Simulation summary

N2OTi2 [P1, triclinic] by r2SCAN + spin-orbit coupling -> valence-band spin splitting 0.00 meV, spin splitting of the conduction band 0.00 meV